Simulation summary

At the DFT (r2SCAN) level, Pd$_8$Cu$_2$Sb (space group #12) shows a magnitude of C$_Q$(Sb) of 85.4 MHz and a max. NQR freq. (Sb) of 23.4 MHz.
According to DFT (r2SCAN), KH$_2$C$_{10}$O$_8$S$_4$ (space group #2) has a magnitude of C$_Q$(H) of 0.033 MHz and a max. NQR freq. (H) of 0.033 MHz.